{"formula": "YLa2Na3S6", "sg": "C2/m", "xc": "r²SCAN", "energy above hull [meV/atom]": 7, "cohesive energy [eV/atom]": 4.87, "density [g/cm³]": 3.53}
{"formula": "ordered Y2Mg0.5Zn0.5Ag", "sg": "R-3m", "xc": "r²SCAN", "resistivity times mean free path along worst axis [×10⁻¹⁶ Ω m²]": 14.8}
{"formula": "Rh2NiV", "sg": "P4/mmm", "xc": "r²SCAN", "states at the Fermi level [per eV per atom]": 0.48}
{"formula": "NbTi5C3", "sg": "C2/m", "xc": "r²SCAN", "bulk modulus [GPa]": 202}
{"formula": "Pd2Co", "sg": "P4/nmm", "case": "H interstitial defect", "xc": "r²SCAN", "change of the cell's net moment with one H atom added [μB]": -0.47}
{"formula": "molybdenum sulfide selenide", "sg": "Cm", "xc": "r²SCAN", "density [g/cm³]": 5.61, "energy above competing phases [meV/atom]": 0, "cohesive energy [eV/atom]": 4.56}
{"formula": "cobalt orthosilicate", "sg": "Pnma", "xc": "r²SCAN", "largest atomic moment [μB]": 2.57, "magnetisation [T]": 0.24, "lead of parallel spins over the best other order [meV per magnetic atom]": -10, "measured": "ordered moment = 3.35 μB (single crystal, for Co, 2.5 K, Co2 (4c) site, neutron diffraction)"}
{"formula": "IrLa3O7", "sg": "Cmcm", "xc": "r2SCAN shifted to the HSE06 gap", "theoretical onset above band gap [eV]": 0.02, "onset of direct absorption at 10 per μm [eV]": 2.17, "direct absorption at 589 nm [per μm]": 1.8, "efficiency of an ideal solar cell 0.5 μm thick by direct absorption [%]": 28.5}
{"formula": "Bi2AlBa", "sg": "P4/nmm", "xc": "r2SCAN+rVV10", "interband ε2 (0.5 eV)": 28, "interband ε2 (0.75 eV)": 14, "interband ε2 (1 eV)": 9.6, "interband ε2 (1.25 eV)": 6.9, "interband ε2 (1.5 eV)": 6.5, "interband ε2 (2 eV)": 8.6}
{"formula": "Li2AgF4", "sg": "C2/c", "xc": "r²SCAN", "hole mass (at 26° from c) [m_e]": 32}
{"formula": "C18H8Ag3N3O3", "sg": "C2/c", "xc": "r2SCAN+rVV10", "volume [Å³/atom]": 12.1}
{"formula": "SnGa4Au3Ca2", "sg": "P-4m2", "xc": "r²SCAN", "wavelength (dip in reflectance) [nm]": 700, "reflectance (dip in reflectance) [%]": 53}
{"formula": "Y2PtZn3", "sg": "Pmm2", "xc": "r²SCAN", "bulk modulus [GPa]": 85}
{"formula": "Pt3RhGe2", "sg": "Pmc21", "xc": "r²SCAN", "unscreened plasma energy of free electrons [eV]": 3.17, "least unscreened plasma energy over polarisations [eV]": 2.50, "lowest plasmon [eV]": 21.39, "sunlight absorbed by an opaque piece [%]": 45, "daylight through a 10 nm film [%]": 23, "width of hyperbolic range [eV]": 0.00}
{"formula": "amorphous 57SiO2–43MgO (mol%)", "xc": "r2SCAN+rVV10", "remark": "a learned potential made the glass", "harmonic heat capacity (100 K) [J/(g K)]": 0.276, "harmonic heat capacity (150 K) [J/(g K)]": 0.449, "harmonic heat capacity (200 K) [J/(g K)]": 0.591, "harmonic heat capacity (250 K) [J/(g K)]": 0.705, "harmonic heat capacity (300 K) [J/(g K)]": 0.796, "harmonic heat capacity (400 K) [J/(g K)]": 0.929}
{"formula": "InZnLa6", "sg": "I4/mmm", "xc": "r²SCAN", "bulk modulus [GPa]": 34}